30 nm layer of Al6Ga14In16N36:Ba by HSE06 multiphonon and radiative capture in SRH statistics → log10 of the nonradiative SRH lifetime -8.81 s